[DFT-r2SCAN] Zr2CoGa3 (space group Cm): average Bader charge of Zr = 1.43 e, average Bader charge of Co = -0.81 e, average Bader charge of Ga = -0.68 e
[DFT-r2SCAN] Ni3Pd4Cu (space group P4mm): K_0 = 189 GPa
[DFT-PBEsol] Zn3S2Se (space group P6_3mc), tellurium-for-sulfur substitution (site 1 of 2), 1 in 16: substitution energy E_sub = 1.21 eV
[DFT-r2SCAN] Tm5S7 (space group C2/m): elastic modulus c46 = -0.1 GPa
[r²SCAN+rVV10] fcc Au(110) with a Heusler Co2FeGa(110) overlayer: work of separation W_sep = 3.03 J/m², minimum interfacial distance = 2.57 angstrom, Φ(Co2FeGa) − Φ(Au) = -0.312 eV
[DFT-r2SCAN] SrMgPd2Zn (space group I-4m2): volume = 20.8 Å^3/atom
[r²SCAN+rVV10] LiNpCl6 (space group R-3): basal-plane hole effective mass = 4.6 m₀
[DFT-r2SCAN] Co2Zn3Si (space group Fd-3m): magnitude of C_Q(Zn) = 19.9 MHz, max. NQR freq. (Zn) = 5.70 MHz, V_zz at the Si nucleus = -5.01 ×10²¹ V/m², EFG asymmetry (Si) = 0.00
[r²SCAN+rVV10 with HSE06 band edges] TlLaGeSe4 (space group Pbca), hydrogen interstitial, in the growth that favours it most: ΔE_f(q = +1) with the Fermi energy at the VBM = 0.38 eV, ΔE_f(q = -1) with the Fermi energy at the VBM = 2.93 eV
[SCAN0] NaAlSnTe2Se2 (space group C2): calculated energy band gap = 3.22 eV
[DFT-r2SCAN] BaMn3As3 (space group P6_3/m): magnitude of C_Q(Mn) = 16.1 MHz, max. NQR freq. (Mn) = 4.76 MHz, V_zz at the As nucleus = -3.22 ×10²¹ V/m², EFG asymmetry (As) = 0.85, magnitude of C_Q(As) = 24.2 MHz, max. NQR freq. (As) = 13.5 MHz
[r²SCAN+U] ZnNiO2 (space group R-3m): energy above the convex hull = 61 meV per atom, theoretical density = 6.86 g/cc
[DFT-r2SCAN] FeNiAl5 (space group Amm2): average Bader charge of Fe = -4.65 e, average Bader charge of Ni = -2.95 e, average Bader charge of Al = 1.52 e
[G₀W₀@r²SCAN] dimagnesium silicide (Mg2Si) (space group Fm-3m), start: r²SCAN: smallest vertical quasi-particle gap at the G₀W₀ level with an r²SCAN reference = 2.71 eV, difference between the direct and fundamental band gaps (G0W0 from r2SCAN) = 1.88 eV; vs experimental value: smallest direct gap 2.27 eV (antifluorite, E0 transition at k = 0, tentative assignment, electroreflectance)
[DFT-r2SCAN] Mg2ZnSb2 (space group Ibam): calculated energy band gap = 0.00 eV
[DFT-r2SCAN] CaLu4Hf3N8 (space group R-3m): theoretical density = 11.43 g/cc, decomposition energy ΔE_d (compound minus competing phases) = 22 meV per atom, cohesive energy (E_coh) = 6.77 eV atom⁻¹, Fermi-level density of states = 0.12 per eV per atom
[DFT-r2SCAN] NaTlMg2Cl8 (space group P2/m): energy offset between the first and second valence bands = 0.02 eV
[DFT-r2SCAN] Cs2NaPu3O12 (space group R-3m): minimum Pu–O interatomic distance = 1.80 angstrom, minimum Na–O interatomic distance = 2.33 angstrom, minimum Cs–O interatomic distance = 3.35 angstrom
[HSE06+BSE] 2H-barium nickel trioxide: energy of the first bright exciton = 2.805 eV
[r²SCAN+U] Ra2AcUO6 (space group Fm-3m): energy above the convex hull = 0.0 meV per atom, theoretical density = 8.70 g/cc
[DFT-HSE06] C18H26N2O10P2 (space group P-1): calculated direct band gap = 4.69 eV, calculated fundamental gap including spin–orbit effects = 4.66 eV
[DFT-PBEsol] Ag5Sn (space group R32): DOS within ~0.4 eV of E_F = 0.271 states/eV per atom
[DFT-r2SCAN] YScS3 (space group Pnma): vib. free energy (50 K) = 39 meV per atom, vib. free energy (100 K) = 36 meV per atom, vib. free energy (200 K) = 22 meV per atom, vib. free energy (298 K) = -3 meV per atom, vib. free energy (600 K) = -120 meV per atom, vib. free energy (1000 K) = -334 meV per atom
[r²SCAN+U and HSE06] Bi12FeO20 (space group I222): largest longitudinal piezoelectric stress constant = 1.56 C/m2, maximum longitudinal piezoelectric strain coefficient = 37.3 pC/N, max. piezo charge constant d (shear mode) = 90.0 pC/N, hydrostatic piezoelectric strain coefficient (magnitude) = 0.0 pC/N, highest longitudinal piezoelectric coefficient g = 71.1 mV m/N, square of the maximum thickness-mode electromechanical coupling factor = 5.8 %